DFT results

* orthorhombic phosphorus nitride imide (P2_12_12_1, no. 19): r2SCAN peak center of the strongest Raman line 545 cm-1, percentage share of the strongest Raman line in the spectrum's area 28, Raman efficiency dS/dΩ of the most intense line 170 ×10⁻⁹ per cm per sr, total Raman scattering efficiency 610 ×10⁻⁹ per cm per sr, average electronic permittivity εel 3.53
* CaNbO4 (P-1): r2SCAN peak center of the strongest Raman line 852 cm-1, percentage share of the strongest Raman line in the spectrum's area 27, Raman efficiency dS/dΩ of the most intense line 310 ×10⁻⁹ per cm per sr, total Raman scattering efficiency 1100 ×10⁻⁹ per cm per sr, average electronic permittivity εel 3.76
* rhombohedral Sn3W(PO4)6 (R3, no. 146): r2SCAN peak center of the strongest Raman line 1165 cm-1, percentage share of the strongest Raman line in the spectrum's area 30, Raman efficiency dS/dΩ of the most intense line 220 ×10⁻⁹ per cm per sr, total Raman scattering efficiency 720 ×10⁻⁹ per cm per sr, average electronic permittivity εel 2.94
* monoclinic InGa3O6 (Cm, no. 8): r2SCAN peak center of the strongest Raman line 220 cm-1, percentage share of the strongest Raman line in the spectrum's area 27, Raman efficiency dS/dΩ of the most intense line 96 ×10⁻⁹ per cm per sr, total Raman scattering efficiency 350 ×10⁻⁹ per cm per sr, average electronic permittivity εel 3.88